{"formula": "Fe9PtPd2", "sg": "P-3m1, trigonal", "xc": "PBEsol+SOC", "remark": "another spin order may be lower", "net moment per formula unit [μB]": 24.46}
{"formula": "LiAgTe", "sg": "P4/nmm, tetragonal", "xc": "HSEsol", "net moment per formula unit [μB]": 0.00}
{"formula": "Zr3Mo2Ga3B", "sg": "P6_3/mcm, hexagonal", "xc": "r2SCAN", "net moment per formula unit [μB]": 0.00}
{"formula": "TiCo2In", "sg": "Fm-3m, cubic", "xc": "PBEsol+SOC", "remark": "other calculations of this phase find no net moment", "net moment per formula unit [μB]": 1.04}
{"formula": "BaMn4InO7", "sg": "Cmc21", "xc": "PBE+U", "net moment per formula unit [μB]": 0.18}
{"formula": "Fe2AlB2 MAB phase", "xc": "PBE", "net moment per formula unit [μB]": 2.66}
{"formula": "Fe7Pd6", "sg": "Pbam, orthorhombic", "xc": "r2SCAN", "net moment per formula unit [μB]": 22.27}
{"formula": "HT-LiCoO2", "xc": "r2SCAN", "net moment per formula unit [μB]": 0.00}
{"formula": "orthorhombic Gd2Mo3O12", "xc": "r2SCAN", "remark": "the magnetic order is undecided", "net moment per formula unit [μB]": 0.00}
{"formula": "Sr2RuNbO6", "sg": "I4/m, tetragonal", "xc": "PBE", "net moment per formula unit [μB]": 0.84}
{"formula": "PaTaO5", "sg": "Pbcm, orthorhombic", "xc": "r2SCAN", "net moment per formula unit [μB]": 0.00}
{"formula": "CoNi4Pd5", "sg": "P-6m2, hexagonal", "xc": "LDA (VWN)", "remark": "another spin order may be lower", "net moment per formula unit [μB]": 6.11}